{"formula": "ZrTiMo2N2", "sg": "Pm", "xc": "r2SCAN", "cell volume [Å³]": 77.36, "number of formula units Z": 1}